DFT (PBEsol) run on BeCd5Te6 (space group R3) finished: elastic Debye temperature = 175.2 K
HSE06 hybrid DFT run on Ga3AlSbAs3 (space group P3m1) finished: elastic Debye temperature = 330.9 K
HSE06 hybrid DFT run on titanium orthosilicate (TiSiO4) (space group Cmmm) finished: elastic Debye temperature = 987.8 K
HSE06 hybrid DFT run on 6H-silicon carbide (space group P63mc) finished: elastic Debye temperature = 1187 K [experimental value: Debye temperature 1200 K (6H, 300 K)]